Formula & Space group & Functional & Result \\
\hline
SrLaSbSe$_{4}$ & Pnma, #62 & HSE06 hybrid DFT & computed E$_{g}$ 1.72 eV \\
Sr$_{2}$GeAsN & P2$_{1}$/m, #11 & r2SCAN meta-GGA & Pugh's ratio B/G 1.88; longitudinal acoustic velocity 4.29 km s⁻¹; shear sound velocity 2.39 km s⁻¹; average elastic wave velocity v$_{m}$ 2.67 km s⁻¹; Debye temperature 277 K; κ$_{min}$ 0.61 W m-1 K-1 \\